DFT results

orthorhombic KNa2BO3 in Pmmn was studied in r²SCAN, where its Pugh's ductility index (B/G) equals 2.76, its longitudinal elastic wave velocity (vl) equals 5.59 km/s, its transverse speed of sound equals 2.76 km/s, its average speed of sound equals 3.10 km/s, its Debye temperature (ΘD) equals 390 K and its minimal lattice thermal conductivity (k_min) equals 1.1 W m-1 K-1. Within r²SCAN+rVV10, P63mc InN(10-10) on P63mc AlN(10-10) is found to have an interface separation energy of 1.92 J/m2, a shortest interatomic distance across the interface of 1.55 Å and an interfacial dipole energy of 0.315 eV. Within r²SCAN, SrCa(O2)2 in C2/m (remark: without LO-TO splitting) is found to have a highest-frequency Γ mode without LO–TO splitting of 926 cm-1. Holes in Tb2O2Te in I4/mmm was studied in HSE06, where its S at carrier concentration 1e+18 cm⁻³ and T = 300 K equals 614 μV/K, its S at carrier concentration 1e+19 cm⁻³ and T = 300 K equals 416 μV/K, its S at carrier concentration 1e+20 cm⁻³ and T = 300 K equals 221 μV/K and its S at carrier concentration 1e+21 cm⁻³ and T = 300 K equals 55 μV/K. Within r²SCAN+rVV10 shifted to the HSE06 gap, C16H14Cl2N2O2 in P-1 is found to have a refractive index in the long-wavelength limit of 1.96, an ε∞ of 3.86, a refractive index at a wavelength of 589 nm of 2.16, a birefringence in the long-wavelength limit of 0.810, a birefringence at 589 nm of 1.171 and a direct optical absorption onset E_onset at 1 μm⁻¹ of 2.73 eV. orthorhombic Zr2NbCo2 in Immm (ε_biax = +3.6% in the (001) plane) was studied in PBEsol, where its volume equals 17.1 A^3/atom. The (100) surface of C2H4CuN8O2 in P-1 (ending in H over 2 N) was studied in r²SCAN+rVV10, where its surface energy per unit area equals 0.28 J/m2. AgNiIrF6 in P-31c was studied in HSE06, where its computed direct band gap equals 3.89 eV and its bandgap calculated with spin–orbit coupling (SOC) equals 3.57 eV. Within HSE06, Cm2SiBr2 in P-3m1 is found to have a computed band gap in one spin channel of 1.02 eV. orthorhombic Lu3S4 in Cmmm was studied in r²SCAN, where its bulk elastic modulus equals 75 GPa. BiCr2GeO8 in Cmmm was studied in r²SCAN+U, where its ΔEf equals -1.75 eV/atom. tetragonal SrMn2As2 in I4/mmm (at a temperature of 300 K) was studied in r²SCAN, where its frequency at which the normalised accumulated lattice thermal conductivity reaches 50% equals 58 cm-1 and its frequency at which the normalised accumulated lattice thermal conductivity reaches 90% equals 186 cm-1.